First-principles data

Q: What does r²SCAN+rVV10 give for Y5PSe5 (space group C2/m)?
A: The unit cell volume (22 atoms) is 557.3 Å³ and the volume per atom is 25.33 Å³.

Q: What does GGA-PBEsol give for TlSe-type InGaSe2 (space group I4/mcm)?
A: The volume of the conventional unit cell is 397.1 Å³ and the number of formula units Z is 4.